DFT results

GdTaO$_4$ [#14] by DFT-r2SCAN => formation energy -3.49 eV/atom
PbTi$_7$O$_{16}$ [#1], (010) slab by DFT-r2SCAN => surface energy 1.05 J/m2
La$_3$MgN [#47] by r2SCAN+rVV10 => mean Bader basin volume (La) 29.3 Å³, mean Bader basin volume (Mg) 36.0 Å³, mean Bader basin volume (N) 14.8 Å³
RbTlSiSe$_2$S [#12] by r2SCAN+rVV10 => elastic constant (C11) 32.9 GPa, elastic constant (C12) 4.4 GPa, elastic constant (C13) 13.5 GPa, elastic constant (C22) 45.7 GPa, elastic constant (C23) 5.4 GPa, elastic constant (C33) 45.6 GPa
Si$_{0.923}$Ti$_{0.077}$C [#216], random solid solution by DFT-r2SCAN => volume 10.5 Å³/atom
Co3FeO8 [Cc] by r2SCAN+U => mean phonon frequency 425 cm-1, Debye temperature of the mean phonon frequency 816 K, widest phonon gap 0 cm-1, zero point energy 79.1 meV/atom, isochoric specific heat at 298 K 0.582 J/(g K)
SbSe2 [Cmc21] by AMSET (on r2SCAN's bands) => mobility of electrons in the cell 83.7 cm²/(V s), mobility of holes in the cell 61.8 cm²/(V s)
Au$_3$ZnSn$_3$ [#148] by DFT-r2SCAN => volume 22.9 Å³/atom
Ba$_4$Ga$_2$O$_7$ [#14] by DFT-r2SCAN => electron density of states mass 0.42 m_e, effective density of conduction states at 300 K 6.8e+18 per cm³, distance to the next conduction band 0.46 eV, hole mass 7.9 m_e, hole density of states mass 7.3 m_e, effective density of valence states at 300 K 4.9e+20 per cm³
NiSbO$_4$ [#74] by r2SCAN+U => Curie temperature 28 K, mean field temperature 40 K, Curie Weiss temperature 40 K, magnon bandwidth 41 meV, spin wave stiffness 68 meV Å², exchange stiffness 0.36 pJ/m
Sr$_2$Pt$_4$AgBi$_3$ [#115] by DFT-r2SCAN => density 11.39 g/cm³, mean distance to the nearest neighbour 2.882 Å, lattice constant a 4.841 Å, lattice constant c 10.51 Å, mean distance from the Bi site to its first shell of neighbours 2.737 Å
Cd$_4$SSe$_2$Te [#121], (100) slab, 6.1 Å film by HISS => calculated smallest direct gap 3.369 eV